Computed values

[r2SCAN meta-GGA] La₂Pd₂O₅ in P4₂/m, no. 84: slope of ω(P) for the highest-energy phonon = 4.4 cm-1/GPa, Grüneisen parameter of the highest-frequency mode = 1.11, lowest Grüneisen parameter among modes from 50 cm-1 upward = 0.69, incompressibility = 143 GPa
[r2SCAN meta-GGA] calcium cyanamide (CaCN₂) in R-3m, no. 166: slope of ω(P) for the highest-energy phonon = 8.9 cm-1/GPa, Grüneisen parameter of the highest-frequency mode = 0.30, lowest Grüneisen parameter among modes from 50 cm-1 upward = -0.08, incompressibility = 70 GPa
[r2SCAN meta-GGA] Hf₄CN₃ in Pm-3m, no. 221: slope of ω(P) for the highest-energy phonon = 3.1 cm-1/GPa, Grüneisen parameter of the highest-frequency mode = 1.45, lowest Grüneisen parameter among modes from 50 cm-1 upward = 1.2, incompressibility = 273 GPa
[r2SCAN+rVV10] vanadium ditelluride (VTe₂) in C2/m, no. 12: slope of ω(P) for the highest-energy phonon = 5.7 cm-1/GPa, Grüneisen parameter of the highest-frequency mode = 0.67, lowest Grüneisen parameter among modes from 50 cm-1 upward = 0.67, incompressibility = 31 GPa
[r2SCAN meta-GGA] TiGeO4 in Cmmm: slope of ω(P) for the highest-energy phonon = 5.2 cm-1/GPa, Grüneisen parameter of the highest-frequency mode = 1.50, lowest Grüneisen parameter among modes from 50 cm-1 upward = -4.0, incompressibility = 236 GPa
[r2SCAN meta-GGA] SrIrIn₂ in Cmcm, no. 63: slope of ω(P) for the highest-energy phonon = 3.5 cm-1/GPa, Grüneisen parameter of the highest-frequency mode = 1.30, lowest Grüneisen parameter among modes from 50 cm-1 upward = 0.6, incompressibility = 56 GPa
[r2SCAN meta-GGA] PbTi₂O₆ in C2/m, no. 12: slope of ω(P) for the highest-energy phonon = 6.3 cm-1/GPa, Grüneisen parameter of the highest-frequency mode = 1.38, lowest Grüneisen parameter among modes from 50 cm-1 upward = -1.13, incompressibility = 158 GPa
[r2SCAN meta-GGA] LaCoGe in P4/nmm, no. 129: slope of ω(P) for the highest-energy phonon = 5.6 cm-1/GPa, Grüneisen parameter of the highest-frequency mode = 1.58, lowest Grüneisen parameter among modes from 50 cm-1 upward = 0.5, incompressibility = 61 GPa